Computed values

At the r2SCAN level, Sc4ZrAl2 (space group R-3m) (remark: metallic, and in good metals electrons carry most of the heat) shows a Pugh's ratio B/G of 1.89, a speed of longitudinal sound waves of 5.80 km s⁻¹, a transverse sound velocity of 3.23 km s⁻¹, a Debye-averaged speed of sound of 3.60 km s⁻¹, a θ_Debye of 384 K and a κ_L,min of 0.88 W/mK.
According to r2SCAN, Ca3MgPd2 (space group Immm) (remark: metallic, and in good metals electrons carry most of the heat) has a Pugh's ratio B/G of 2.28, a speed of longitudinal sound waves of 4.18 km s⁻¹, a transverse sound velocity of 2.20 km s⁻¹, a Debye-averaged speed of sound of 2.46 km s⁻¹, a θ_Debye of 250 K and a κ_L,min of 0.56 W/mK.
According to r2SCAN, Zr2BiP (space group R3m) (remark: metallic, and in good metals electrons carry most of the heat) has a Pugh's ratio B/G of 1.67, a speed of longitudinal sound waves of 5.03 km s⁻¹, a transverse sound velocity of 2.90 km s⁻¹, a Debye-averaged speed of sound of 3.22 km s⁻¹, a θ_Debye of 342 K and a κ_L,min of 0.77 W/mK.
At the r2SCAN level, ScRuSb2 (space group P4/nmm) (remark: metallic, and in good metals electrons carry most of the heat) shows a Pugh's ratio B/G of 2.16, a speed of longitudinal sound waves of 4.40 km s⁻¹, a transverse sound velocity of 2.35 km s⁻¹, a Debye-averaged speed of sound of 2.63 km s⁻¹, a θ_Debye of 283 K and a κ_L,min of 0.66 W/mK.
According to r2SCAN, Mg9Ge5 (space group R-3) has a Pugh's ratio B/G of 1.35, a speed of longitudinal sound waves of 5.75 km s⁻¹, a transverse sound velocity of 3.51 km s⁻¹, a Debye-averaged speed of sound of 3.88 km s⁻¹, a θ_Debye of 425 K and a κ_L,min of 0.96 W/mK.
At the r2SCAN level, K3LaSb2O6 (space group P-3m1) shows a Pugh's ratio B/G of 1.84, a speed of longitudinal sound waves of 4.07 km s⁻¹, a transverse sound velocity of 2.28 km s⁻¹, a Debye-averaged speed of sound of 2.54 km s⁻¹, a θ_Debye of 279 K and a κ_L,min of 0.65 W/mK.
At the r2SCAN level, Sr3Al2Ge4 (space group C2/m) (remark: metallic, and in good metals electrons carry most of the heat) shows a Pugh's ratio B/G of 1.77, a speed of longitudinal sound waves of 4.33 km s⁻¹, a transverse sound velocity of 2.46 km s⁻¹, a Debye-averaged speed of sound of 2.73 km s⁻¹, a θ_Debye of 277 K and a κ_L,min of 0.60 W/mK.
According to r2SCAN, Na3Ca2TaO6 (space group Fddd) has a Pugh's ratio B/G of 1.55, a speed of longitudinal sound waves of 6.11 km s⁻¹, a transverse sound velocity of 3.60 km s⁻¹, a Debye-averaged speed of sound of 3.99 km s⁻¹, a θ_Debye of 509 K and a κ_L,min of 1.4 W/mK.